Calculated properties

NaLiY2S4 [Imma] by r2SCAN shifted to the HSE06 gap -> a-axis refractive index at 589 nm 2.36, n_b(589 nm) 2.35, n (E ∥ c, λ = 589 nm) 2.35
double perovskite TiMnLa2O6 by r2SCAN+U shifted to the HSE06 gap -> refractive index (589 nm, 46° from c) 2.24, n_b(589 nm) 2.26, refractive index at 589 nm for light polarized at 11° to a 2.26
Li2U3O7(PO4)2 [I41/amd] by r2SCAN shifted to the HSE06 gap + spin-orbit coupling -> n(E ⊥ c) at 589 nm 1.75, n (E ∥ c, λ = 589 nm) 1.86
MgSrF4 [#4] by r2SCAN shifted to the HSE06 gap -> n(589 nm) for E ⊥ bc 1.43, n_b(589 nm) 1.44, n (E ∥ c, λ = 589 nm) 1.44
BaSCNCl [#11] by r2SCAN shifted to the HSE06 gap -> refractive index (589 nm, 25° from c) 1.73, n_b(589 nm) 1.74, refractive index at 589 nm for light polarized at 15° to a 2.18
Ca3MgFe2(CO3)6 [P-1] by r2SCAN+U shifted to the HSE06 gap -> n (E ∥ c, λ = 589 nm) 1.58, RI at 589 nm (vibration direction 16° from b) 1.78, refractive index at 589 nm for light polarized at 13° to a 1.79
C18H24CuN6O6 [P-1] by r2SCAN+rVV10 shifted to the HSE06 gap -> RI at 589 nm (vibration direction 36° from b) 1.60, refractive index at 589 nm for light polarized at 44° to a 1.78, refractive index (589 nm, 53° from c) 1.85
RbMoO6I [#33] by r2SCAN shifted to the HSE06 gap -> a-axis refractive index at 589 nm 2.15, n_b(589 nm) 2.05, n (E ∥ c, λ = 589 nm) 2.05
(C6H6O2)(C10H2N4) [#2] by r2SCAN+rVV10 shifted to the HSE06 gap -> RI at 589 nm (vibration direction 12° from b) 0.17, refractive index at 589 nm for light polarized at 31° to a 1.92, refractive index (589 nm, 25° from c) 2.22
GdCm(PO4)2 [#119] by r2SCAN shifted to the HSE06 gap -> n(E ⊥ c) at 589 nm 1.70, n (E ∥ c, λ = 589 nm) 1.76
Y2As4O9 [#2] by r2SCAN shifted to the HSE06 gap -> refractive index (589 nm, 26° from c) 1.95, refractive index at 589 nm for light polarized at 36° to a 2.01, RI at 589 nm (vibration direction 15° from b) 2.02
NbFeNaSe3 [#11] by r2SCAN shifted to the HSE06 gap -> n_b(589 nm) 3.09, refractive index at 589 nm for light polarized at 28° to a 3.09, refractive index (589 nm, 50° from c) 3.44